Computed values

Calculations on the (101) surface of NbZnAl in Imma (ending in ZnAl2 over Nb) with r2SCAN yield a WF of 4.60 eV. With r2SCAN, we obtain for LaScZn4 in P6/mmm a rigidity modulus of 45.4 GPa, a tensile modulus of 113 GPa, a Poisson's ratio σ of 0.25, a mass density of 6.12 g/cm³, an incompressibility K of 73.7 GPa and a universal anisotropy factor A_U of 0.45. Calculations on YCrTeO₆ in P3̄1c (at a temperature of 300 K) with r2SCAN+U yield a lattice contribution to the thermal conductivity along a within one grain of size 100 nm of 8.5 W/m·K, a κ_L ∥ b (within one 100 nm grain) of 8.5 W/m·K and a c-axis κ_ph within one 100 nm crystallite of 5.9 W/m·K. With HSE06, we obtain for GaTiO in P4/nmm a formation energy of -1.20 eV per atom. Calculations on CeCu₂NpO₂Se₂ in P4mm with r2SCAN yield an atomization energy per atom of 5.43 eV per atom and a mass density of 8.26 g/cm³. Calculations on BaMnSb in P4/nmm with HSE06 (remark: not the ground state) yield a net spin moment of 1.36 Bohr magnetons per atom. With r2SCAN, we obtain for non-crystalline Ti₀.₄₂Ta₀.₂₃Zr₀.₁₉Al₀.₁₆O₂.₀₃₅ (remark: a learned potential made the glass) a DC dielectric constant of 20.446. Calculations on Ba₂MgGa₂P₄ in C2/m with r2SCAN yield an avg. Bader vol. (Ba) of 26.9 Å^3, an avg. Bader vol. (Mg) of 6.6 Å^3, an avg. Bader vol. (Ga) of 14.6 Å^3 and an avg. Bader vol. (P) of 31.2 Å^3.